Computed values

PBEsol gives KRbLaBiSe4 (P2/m) a total (electronic + ionic) dielectric constant of 24.2.

r2SCAN predicts that Na<sub>3</sub>La<sub>2</sub>(BO<sub>3</sub>)<sub>3</sub> (No. 38) has a total (electronic + ionic) dielectric constant of 12.1.